Calculated properties

| formula | space group | method | electronic permittivity |
|---|---|---|---|
| Ga4SnS4 | Pa-3 | r2SCAN | 7.62 |